DFT results

When La16O16OsS8Se3 [Cm] is calculated with r2SCAN meta-GGA, the bulk modulus B0 is 75 GPa.
When BaLa2F8 [C2/m] is calculated with r2SCAN meta-GGA, the energy above the ground-state hull is 24 meV atom⁻¹, the E_coh per atom is 5.94 eV per atom and the theoretical density is 5.73 g cm⁻³.
When a Hf_Al-v_La pair in rhombohedral AlLaO3 is calculated with HSE06 hybrid DFT (remark: the host may rearrange around Hf_Al–v_La(0); another spin is within 0.1 eV), the net spin moment at charge 0 is 0 μ_B.
When C16H12BrNO3 [P-1] is calculated with r2SCAN+rVV10 shifted to the HSE06 gap, the long-wavelength refractive index is 1.81, the high-frequency dielectric constant ε∞ is 3.29, the index of refraction n for 589 nm light is 1.87, the optical anisotropy Δn in the long-wavelength limit is 0.232, the birefringence value (Δn) at λ = 589 nm is 0.271 and the Abbe value is 18.
When MoRhZr2 [Fm-3m] is calculated with r2SCAN meta-GGA, the ħω_p (intraband, unscreened) is 5.28 eV, the lowest volume plasmon energy Ep is 11.38 eV, the localised surface plasmon Q factor (−ε1/ε2) for 633 nm light is 0.10, the fraction of incident sunlight absorbed by an opaque specimen is 39 %, the fraction of daylight transmitted by a 10-nm-thick film is 22 % and the mean interband ε″ (800–2500 nm) is 39.
When Mg substituting for Zn in Zr4ZnN3 [P63/mmc] (1 in 6) is calculated with DFT (PBEsol), the substitutional energy is 0.52 eV.
We ran DFT (PBEsol) on RbAg3Te2 [P-3m1] (-0.8% biaxial strain in the (0001) plane) (remark: without LO-TO splitting) and found that its top zone-centre optical mode is 232 1/cm.
We ran SOGGA11 on As2CoW [P63/mmc] (on the lattice of CoWP2) and found that its computed electronic band gap is 0.00 eV.
When C5H8BF3N2 [P21/m] is calculated with r2SCAN+rVV10, the theoretical density is 1.63 g cm⁻³.
When Ag7Ga3 [C2/m] is calculated with r2SCAN meta-GGA, the N(EF) is 0.31 per eV per atom.
When C2GaMo2Ti [P63/mmc] is calculated with r2SCAN meta-GGA, the ε′(633 nm) is 8.7 and the ε2 at 633 nm is 20.
We ran HSE06 hybrid DFT on K2Mn2C12O12·2H2O [P21/c] and found that its computed direct band gap is 3.29 eV.
We ran r2SCAN meta-GGA on L10 FePd and found that its CIE 1976 lightness is 82, its colour parameter a* is 1, its CIE 1976 b* coordinate is 4 and its C* is 4.
When wolframite-type FeMoO4 is calculated with CHGNet 0.3.0 (machine-learned potential), the cell volume per atom is 11.2 Å^3/atom.
When Ca3Ge4Pt4 [Immm] is calculated with r2SCAN meta-GGA, the ε2 at 3 eV excluding the intraband (Drude) term is 6.8 and the ε2 at 5 eV excluding the intraband (Drude) term is 6.8.
We ran r2SCAN+U on Ba3Sr5MnTi7O24 [Cm] and found that its energy above the ground-state hull is 14 meV atom⁻¹ and its theoretical density is 5.54 g cm⁻³.
When CaLaPt2 [Amm2] is calculated with r2SCAN meta-GGA, the ε′(633 nm) is 4.6 and the ε2 at 633 nm is 17.
We ran r2SCAN meta-GGA on Na3OS3V [Cmc21] (at 300 K) and found that its median vg of heat-carrying phonons is 2.3 km/s.
We ran r2SCAN+rVV10 on CdCl6K2Sn [R3] and found that its EFG Vzz (Cd) is 1.07 ×10²¹ V/m², its cadmium electric field gradient (EFG) asymmetry parameter is 0.00, its EFG Vzz (Sn) is 1.24 ×10²¹ V/m² and its tin electric field gradient (EFG) asymmetry parameter is 0.00.
When AuPt6Rh [P4/mmm] is calculated with HSE06 hybrid DFT, the computed electronic band gap is 0.00 eV.
We ran DFT (PBEsol) on NiRuY2Zn [Imm2] (-2% biaxial strain in the (001) plane) and found that its softest optical mode frequency at q = 0 (negative if unstable) is 101.8 1/cm.
We ran r2SCAN+rVV10 and r2SCAN on Al5AuTe8 [P-42m] and found that its C11 is 56.9 GPa, its C12 is 34.9 GPa, its C13 is 26.3 GPa, its C33 is 51.1 GPa, its C44 is 22.8 GPa and its C66 is 32.2 GPa.
We ran r2SCAN+rVV10 on LiSbBr6 [C2/m] and found that its effective electron mass in the b direction is 0.31 m₀, its electron effective mass along the a axis is 0.36 m₀ and its effective electron mass along c* is 0.60 m₀.
We ran HSE06+BSE on B2O6PtSr [R-3] (+2% biaxial strain in the (11-20) plane) and found that its spectral position of the lowest-energy bright exciton is 3.484 eV.
We ran r2SCAN meta-GGA on ordered Mg0.25Zn0.75O [Cm] and found that its shear modulus G is 44 GPa and its Young's modulus is 120 GPa.
We ran HSE06 hybrid DFT on Ba2CdSeO6 [Fm-3m] (on the lattice of Ba2MgSeO6) and found that its optical absorption threshold at 10 per micron is 5.188 eV, its reflectivity R(λ = 589 nm) is 12.27 %, its index of refraction n for 589 nm light is 2.078, its imaginary refractive index (589 nm) is 0.000, its index of refraction n for 193 nm light is 2.238 and its imaginary refractive index (193 nm) is 0.133.
We ran r2SCAN+rVV10 on Al2MgSeTe3 [P1] and found that its Al 3p PDOS per atom integrated over occupied states is 1.8, its Te 5s PDOS per atom integrated over occupied states is 1.7, its occupied Te 5s band center relative to the valence band maximum is -10.47 eV, its Te 5p PDOS per atom integrated over occupied states is 4.6, its occupied Te 5p band center relative to the valence band maximum is -1.78 eV and its Se 4p PDOS per atom integrated over occupied states is 4.8.
We ran HSE06 + spin-orbit coupling on electrons in Bi2GeS4 [R-3m] and found that its maximum power factor divided by relaxation time at 300 K is 2.7 ×10¹⁰ W/(m K² s), its maximum power factor divided by relaxation time at 600 K is 6.3 ×10¹⁰ W/(m K² s) and its maximum power factor divided by relaxation time at 900 K is 14 ×10¹⁰ W/(m K² s).
We ran r2SCAN meta-GGA on rock salt PZr and found that its nearest-neighbour Zr–P distance is 2.65 Å.
We ran r2SCAN meta-GGA on YCu2Zn4 [I4/mmm] and found that its ρλ along the worst axis is 14.4 ×10⁻¹⁶ Ω m².
When F [P63/m] is calculated with DFT-LDA, the softest optical mode frequency at q = 0 (negative if unstable) is -117.9 1/cm.
When V2MnAl [Immm] is calculated with r2SCAN meta-GGA, the mean net atomic charge of V from Bader analysis is 0.33 e, the mean net atomic charge of Mn from Bader analysis is -0.91 e and the mean net atomic charge of Al from Bader analysis is 0.25 e.